DFT results

Q: What does PET-OMat-S (machine-learned potential) give for Hf3NbNi2 (Fmm2)?
A: The bulk elastic modulus is 136 GPa.

Task: estimate the PET-OMat-S (machine-learned potential) result for InSbSe2 (R-3m).
Answer: bulk elastic modulus 44 GPa

Q: What does r2SCAN+D4 give for β-V2O5 (P21/m)?
A: The bulk elastic modulus is 59 GPa.
In experiments on V2O5 (Pmmn), the bulk modulus is 50 GPa.

Task: estimate the PET-MAD-S 1.6+D3(BJ) (machine-learned potential) result for CsKSeF6 (P312).
Answer: bulk elastic modulus 16 GPa

Q: What does r2SCAN+rVV10 give for LaAgTeSe (P2_1/c)?
A: The bulk elastic modulus is 57 GPa.

Q: What does GGA-PBEsol give for LaAuN (P4/nmm)?
A: The bulk elastic modulus is 126 GPa.

Task: estimate the r2SCAN+rVV10 result for Zn5Te4S (P3m1).
Answer: bulk elastic modulus 55 GPa

Task: estimate the GGA-PBEsol result for Cu2HgSnSeS2Te (Cm).
Answer: bulk elastic modulus 64 GPa

Q: What does GGA-PBEsol give for Y2CuAl (Fm-3m)?
A: The bulk elastic modulus is 70 GPa.

Task: estimate the r2SCAN+rVV10 result for Ca2ZnSb2 (Ibam).
Answer: bulk elastic modulus 46 GPa

Q: What does r²SCAN give for Li2TaNbO6 (R3)?
A: The bulk elastic modulus is 125 GPa.

Q: What does GGA-PBEsol give for Sc5Ge3 (P63/mcm)?
A: The bulk elastic modulus is 92 GPa.

Q: What does r2SCAN+rVV10 give for In3Te2 (R-3m)?
A: The bulk elastic modulus is 37 GPa.

Task: estimate the r²SCAN result for Ag3BiO4 (P-43n).
Answer: bulk elastic modulus 117 GPa

Q: What does r2SCAN+rVV10 give for Tb(SO3)Cl (Pnma)?
A: The bulk elastic modulus is 48 GPa.

Q: What does r²SCAN give for Ti2Co5GaB2 (P4/mbm)?
A: The bulk elastic modulus is 228 GPa.